[HSE06] Ag₃LaGa₂O₆ (C2/m, No. 12), -2% uniaxial strain along [100]: CBM effective mass = 0.40 m₀
[r2SCAN] Th3WN6 (Cmc21): CBM effective mass = 2.10 m₀